Calculations on Mo-site Sn in Zn<sub>2</sub>Mo<sub>3</sub>O<sub>8</sub> (#186) (1 in 6) with PBEsol (remark: doubtful: this method may have relaxed the cell to another structure than the given one) yield a N(E) within ~0.4 eV of E<sub>F</sub> of 0.140 states/eV per atom.